Simulation summary

orthorhombic silver thiogallate, Ga<sub>i</sub> | r²SCAN with HSE06 band edges (remark: further charges may be stable) | emission FWHM at 300 K for electron capture in charge state +2: 0.33 eV
AgRbSe<sub>4</sub> (P2<sub>1</sub>2<sub>1</sub>2<sub>1</sub>), P<sub>Se</sub>, at (0.14, 0.36, 0.82), Wyckoff 4a | r²SCAN+rVV10 with HSE06 band edges | luminescence band width at 300 K for capture of a hole by the defect with charge -1: 0.29 eV